DFT results

pentatitanium trisilicide [P6₃/mcm, No. 193] / r²SCAN / volume of the unit cell 245.3 Å³ / number of formula units Z 2 / volume per atom 15.33 Å³
Cr1 S3 V1 [P2₁/m, No. 11] / r²SCAN / volume of the unit cell 174.3 Å³ / number of formula units Z 2
Cs1 Hg1 La1 Te3 [Cmcm, No. 63] / r²SCAN / cell volume 974.4 Å³ / number of formula units Z 4
La1 Se4 Y3 [P6₃/mmc, No. 194] / r2SCAN+rVV10 / cell volume (Z = 2) 396.2 Å³ / volume per atom 24.76 Å³
Ba(IO₃)₂·H₂O [C2/c, No. 15] / vdW-DF3-opt2 / unit cell volume 699.8 Å³ / number of formula units Z 4
As1 Lu1 O3 [R3m, No. 160] / MACE-MPA-0 (machine-learned potential) / volume of the conventional unit cell (hexagonal axes, Z = 3) 249.0 Å³ / volume per atom 16.60 Å³
SnSi2CGe2 [P3m1] / GGA-PBE / conventional cell volume (6 atoms) 120.9 Å³
L12 Ag3Au [Pm-3m] / EAM (force field) / volume of the unit cell 67.25 Å³ / number of formula units Z 1